{"formula": "cubic CuZr", "sg": "Pm-3m, no. 221", "xc": "PBEsol", "unit cell volume (2 atoms) [Å³]": 33.54}
{"formula": "tetragonal AgCuTl₂S₄", "sg": "I-4, no. 82", "xc": "PBEsol", "unit cell volume [Å³]": 372.6, "number of formula units Z": 2, "volume per atom [Å³]": 23.29}
{"formula": "9R-barium ruthenate", "sg": "R-3m, no. 166", "xc": "vdW-DF3-opt2", "unit cell volume (hexagonal axes, Z = 9) [Å³]": 613.4, "volume per atom [Å³]": 13.63}
{"formula": "tetragonal TaW₄", "sg": "I4/mmm, no. 139", "xc": "PET-OMAD-S (machine-learned potential)", "unit cell volume (Z = 2) [Å³]": 160.5}
{"formula": "monoclinic Mg₂Ga₂AlVS₆Se₂", "sg": "Cm, no. 8", "xc": "MACE-MPA-0 (machine-learned potential)", "unit cell volume [Å³]": 658.8, "number of atoms in the cell": 28, "volume per atom [Å³]": 23.53}
{"formula": "In5C3", "sg": "P-3m1", "xc": "r2SCAN", "unit cell volume [Å³]": 366.6, "number of formula units Z": 2}
{"formula": "tetragonal PbCd₃Se₄", "sg": "I-42m, no. 121", "xc": "r2SCAN", "unit cell volume [Å³]": 501.7, "number of formula units Z": 2, "volume per atom [Å³]": 31.36}
{"formula": "tetragonal Lu₃SeS", "sg": "P4/nmm, no. 129", "xc": "r2SCAN+D4", "unit cell volume [Å³]": 228.2, "number of formula units Z": 2}